Calculated properties

## Zr(SO₄)₂ [P3̄m1]
r²SCAN results
highest vibration at Γ, without the longitudinal shift: 1365 cm⁻¹
strongest Raman line between 700 and 1400 cm⁻¹: 964 cm⁻¹
scattering efficiency of the strongest Raman line between 700 and 1400 cm⁻¹: 418.9 10⁻⁹ per cm and steradian
scattering efficiency of all the Raman lines between 700 and 1400 cm⁻¹, longitudinal ones aside: 479.9 10⁻⁹ per cm and steradian
share of the strongest Raman line between 700 and 1400 cm⁻¹ in the spectrum's area: 65 %

## NaH [F-43m]
HSE results
calculated least direct gap: 5.38 eV

## Fe₃CoP₂ [Pmc2₁]
GGA-PBE results
volume: 10.8 Å³ per atom

## Si₄CGe₃ [Pm], neutral C vacancy (site 2 of 2), 32-site supercell
GGA-PBE results
mean outward shift of the defect site's first shell of neighbours: 0.007 Å
largest shift of a host atom: 0.386 Å

## HfGe2O6 [P-31m]
r2SCAN+rVV10 results
net moment: 0.00 μB per atom

## Lu2ZnS4 [Pnma]
GW (G₀W₀@r2SCAN) results
calculated band gap: 3.92 eV
measured: band gap = 3.7 eV (olivine type)

## SnSiCS, nanosheet, bilayer, parallel stacking, Sn over Sn
HSE03 results
calculated smallest direct gap: 0.500 eV

## C–Si complex in Al₆Ga₃₀N₃₆
VASP (HSE06 on PBE+U geometries) results
level above the valence edge: 0.4857 eV
barrier to hole capture: 0.000566 eV
luminescence energy: 2.68 eV
radiative electron capture coefficient: 3.64 10⁻¹³ cm³/s

## K₂BeP₂ [Cmc2₁]
r2SCAN+rVV10 results
energy of formation: -0.55 eV per atom

## B₈Se₆S₉ [P6₃/m]
HSE06+D3 results
calculated band gap: 2.50 eV

## W₄Nb [R3̄m]
r²SCAN results
resistivity times mean free path, ρλ (in the basal plane): 9.823 10⁻¹⁶ Ω m²
resistivity times mean free path, ρλ (along c): 9.136 10⁻¹⁶ Ω m²
Poisson's ratio (Hill average): 0.297
longitudinal speed of sound in a polycrystal: 5.271 km/s
transverse speed of sound in a polycrystal: 2.834 km/s
elastic Debye temperature: 371.9 K

## Mg₃PbSe₄ [P4̄3m], with the lattice vectors of Mg₃HgSe₄
GGA-PBEsol results
mean electron mass: 0.54 electron masses